Simulation summary

## CeCr2O8Rb [C2/m]
r2SCAN+U results
site moments (Ce): 0.88 μB
site moments (Cr): 0.04 μB

## GeNb6Pt [Pm-3]
r2SCAN results
absorption of a small sphere in water (400 to 700 nm): 11 μm²/μm³
absorption of a small sphere in water (700 to 1350 nm): 2.8 μm²/μm³

## scheelite-type LuO4V, vanadium-on-Lu antisite
r2SCAN with HSE06 band edges results
remark: further charges may be stable
transition level above valence band (+2/+1): 1.46 eV
transition level below conduction band (+2/+1): 2.72 eV
transition level above valence band (+1/0): 2.03 eV
transition level below conduction band (+1/0): 2.15 eV
transition level above valence band (0/-1): 3.28 eV
transition level below conduction band (0/-1): 0.90 eV

## AlBiLaO6Ru [R3]
LDA results
remark: doubtful: it includes the strain energy of another functional's geometry
energy of mixing from La2RuAlO6 and Bi2RuAlO6 in the R-3 structure: -3.855 meV/atom

## FeCo2 [P-3m1], (11-20) surface, 7.9 Å film
BEEF-vdW results
work function: 5.0 eV

## Dy3NiAlS7 [P63]
r2SCAN results
mean Bader charge (Dy): 1.99 e
mean Bader charge (Ni): 0.81 e
mean Bader charge (Al): 2.36 e
mean Bader charge (S): -1.31 e

## Fr3H5Zn [I4/mcm]
r2SCAN results
mean Bader charge (Fr): 0.79 e
mean Bader charge (Zn): 0.60 e
mean Bader charge (H): -0.59 e

## Ca4SSb2 [I-42d]
r2SCAN+SOC results
valence spin splitting: 0.00 meV
conduction spin splitting: 0.00 meV

## InTe4Y5 [I4/m]
r2SCAN+rVV10 results
elastic constant (C16): 21.3 GPa

## BaGd2Si3O10 [P21/m]
r2SCAN results
mean Bader charge (Ba): 1.67 e
mean Bader charge (Gd): 2.23 e
mean Bader charge (Si): 3.32 e
mean Bader charge (O): -1.61 e

## GeP4SiZn2 [I-4], at 300 kelvin
r2SCAN results
cubic forces at classical thermal displacements percent of harmonic: 15
four phonon percent of heat carrying phonons scattering: 6
tunnelling percent of conductivity: 0.00

## Cl8KRb4Tl3 [R-3m]
r2SCAN+rVV10 results
mean electron mass: 0.58 m_e

## Fd-3m LaRh2(111) on P-6m2 InSe(0001)
r2SCAN+rVV10 with HSE06 band edges results
remark: this method failed a lab check: a barrier's change between two metals on one substrate
electron barrier: 0.0232 eV
hole barrier: 1.08 eV

## CGeHf2 MAX phase
r2SCAN results
field gradient Vzz (Hf): 3.38 ×10²¹ V/m²
field gradient's asymmetry (Hf): 0.00
quadrupole coupling size (Hf): 276 MHz
highest NQR line (Hf): 59.1 MHz
field gradient Vzz (Ge): -20.1 ×10²¹ V/m²
field gradient's asymmetry (Ge): 0.00

## C3H4KN3O4 [C2/m]
r2SCAN+rVV10 results
mean electron mass: 5.00 m_e

## KVO2(HPO4) [Pbca]
r2SCAN results
bulk modulus: 31 GPa